Computed values

Formula & Space group & Method & Result \\
\hline
trigonal ZnWF$_{6}$ & P312, No. 149 & r2SCAN+rVV10 & unit cell volume (8 atoms) 97.23 Å³; volume per atom 12.15 Å³ \\
cubic Al$_{3}$InN$_{4}$ & P$\bar{4}$3m, No. 215 & GGA-PBE & unit cell volume 94.69 Å³; number of formula units Z 1; volume per atom 11.84 Å³ \\
hexagonal CdZn$_{2}$Te$_{3}$ & P6$_{3}$mc, No. 186 & MACE-MPA-0 (machine-learned potential) & unit-cell volume 385.2 Å³; number of atoms in the cell 12 \\
tetragonal La2HgGeO6 & P4/mmm & MACE-MPA-0 (machine-learned potential) & unit cell volume (10 atoms) 138.4 Å³ \\
orthorhombic CsLa$_{2}$CuTeSe$_{3}$ & Cmcm, No. 63 & r2SCAN+rVV10 & unit-cell volume 1009 Å³; number of formula units Z 4 \\
rhombohedral Ca$_{3}$W$_{2}$O$_{9}$ & R$\bar{3}$c, No. 167 & LDA & unit cell volume (hexagonal axes, Z = 6) 988.6 Å³ \\
tetragonal Mg$_{5}$Se$_{3}$ & P4/nmm, No. 129 & r2SCAN+rVV10 & conventional cell volume 1687 Å³; number of formula units Z 10 \\
Ca2ZnO3 & P-6m2 & r²SCAN & cell volume 178.7 Å³; number of atoms in the cell 12 \\